DFT results

| Crystal | Space group | Functional | Remark | Result |
|---|---|---|---|---|
| CoIrNi4Zn2C2 | I4/mmm, no. 139 | r2SCAN | - | volume of the unit cell 216.9 Å³; number of atoms in the cell 20 |
| Ru | - | rev-vdW-DF2 | - | unit cell volume 27.27 Å³; number of atoms in the cell 2; volume per atom 13.63 Å³ |
| NbZrC2 | P4/mmm | LDA | - | volume of the unit cell 46.10 Å³; number of atoms in the cell 4; volume per atom 11.52 Å³ |
| rubidium neptunium oxide Rb5NpO6 | C2/m, no. 12 | r2SCAN | - | volume of the conventional unit cell 491.0 Å³; number of formula units Z 2 |
| Sc2Ge2S5 | P-3m1, no. 164 | LDA | - | cell volume (Z = 1) 174.6 Å³ |
| ordered Al0.25In0.75Sb | P-43m, no. 215 | MACE-MPA-0 (machine-learned potential) | - | cell volume 275.2 Å³; number of atoms in the cell 8; volume per atom 34.40 Å³ |
| calcium beryllium nitride CaBe2N2 | P-3m1, no. 164 | PET-MAD-S 1.6 (machine-learned potential) | - | cell volume V 45.59 Å³; number of formula units Z 1 |
| WMo2Pt2 intermetallic | I4mm, no. 107 | PET-OMat-S (machine-learned potential) | - | unit cell volume 158.1 Å³; number of atoms in the cell 10 |
| Cu2AlGaSe2Te2 | C2, no. 5 | PBEsol | - | unit cell volume 384.4 Å³; number of formula units Z 2 |
| Sc4Pt3In intermetallic | R-3m, no. 166 | HSE06 | - | unit-cell volume (hexagonal axes) 452.0 Å³; number of atoms in the cell 24 |
| ordered Ba0.875Ca0.125Bi2O6 | P-31m, no. 162 | r2SCAN | - | volume of the conventional unit cell 1238 Å³; number of atoms in the cell 72; volume per atom 17.19 Å³ |
| FeAsO4 | Pmn21, no. 31 | r2SCAN | not the ground state | unit-cell volume 133.7 Å³; number of atoms in the cell 12 |